At the hybrid DFT (HSE06) level, NbKO$_{3}$ (Amm2) (P = 2.5 GPa) shows a longest Nb bond length in the first coordination shell of 2.160 Å and a ΔV/V of -2.049 %.